Computed values

Crystal, Space group, Theory, Result
Ba2HfS6Sc, "Fm-3m, no. 225", r²SCAN+rVV10, maximum sulfur nuclear quadrupole resonance (NQR) frequency 2.38 MHz
Ag3Ni4O12Sr, "Im-3, no. 204", r²SCAN+U, maximum nickel nuclear quadrupole resonance (NQR) frequency 2.48 MHz; V_zz(O) -15.4 ×10²¹ V/m²; electric field gradient asymmetry η at the oxygen nucleus 0.17; magnitude of e²qQ/h at the O site 9.56 MHz; maximum oxygen nuclear quadrupole resonance (NQR) frequency 2.85 MHz